Calculated properties

r2SCAN+rVV10 gives AlScNiS4 (P2_1/m, #11) a net magnetic moment of 0.00 μB/formula unit.
r2SCAN+rVV10 predicts that NbPr3O4Cl6 (P6_3/m, #176) (remark: 4f moments left out) has a net magnetic moment of 0.00 μB/formula unit.
r2SCAN+rVV10 predicts that Au4MgRb2Te4 (C222, #21) has a net magnetic moment of 0.00 μB/formula unit.
DFT (PBE) gives β-divanadium nitride (P-31m, #162) a net magnetic moment of 0.00 μB/formula unit.
r2SCAN+rVV10 predicts that Ac2Ba2GeSe2S (Pmma, #51) has a net magnetic moment of 0.00 μB/formula unit.
r2SCAN meta-GGA gives Bi6Au11ReSb12Te6 (P-3, #147) a net magnetic moment of 0.00 μB/formula unit.
HSE06+D3 predicts that Sm2S3 (Pnma) (remark: 4f moments left out) has a net magnetic moment of 0.00 μB/formula unit.
RPBE gives Fe2BSb (P21) (remark: another spin order may be lower) a net magnetic moment of 3.67 μB/formula unit.
r2SCAN+rVV10 predicts that fresnoite-type barium titanium germanate (P4bm, #100) has a net magnetic moment of 0.00 μB/formula unit.
BEEF-vdW predicts that FeMoP (Pnma, #62) (remark: the magnetic order is undecided) has a net magnetic moment of 0.00 μB/formula unit.
r2SCAN+rVV10 gives Bi3LiO4Cl2 (Amm2, #38) a net magnetic moment of 0.00 μB/formula unit.
HSE06 hybrid DFT predicts that Na2C2O5 (C2, #5) has a net magnetic moment of 0.00 μB/formula unit.
DFT (PBE) gives InKS2 (I-42d, #122) a net magnetic moment of 0.00 μB/formula unit.
r2SCAN+rVV10 predicts that Bi2Se2S (R-3m, #166) has a net magnetic moment of 0.00 μB/formula unit.
PBE+U gives VAlCaO5 (P3_121, #152) a net magnetic moment of 0.00 μB/formula unit.
DFT-LDA gives TiAl2Ge (I4/mmm) a net magnetic moment of 0.00 μB/formula unit.